Simulation summary

Calculations on AgPSnS₄ [Imma, no. 74] with DFT-LDA yield a cell volume (Z = 4) of 562.8 Å³.